MnNiSb2 (P-3m1)
functional: r²SCAN
elastic constant (C11): 122 GPa
elastic constant (C12): 48.0 GPa
elastic constant (C13): 59.0 GPa
elastic constant (C33): 130 GPa
elastic constant (C44): 52.0 GPa
elastic constant (C14): -7.0 GPa

Cu13TiSb3S16 (P-43n)
functional: HSE06
computed band gap: 0.90 eV